r²SCAN+rVV10 predicts that Pb4Cd2O4BrCl3 (P1) (-1.5% biaxial strain in the (010) plane) has a longest distance from O to its first shell of neighbours of 2.332 Å and a strain normal to the (010) plane of 1.411 %.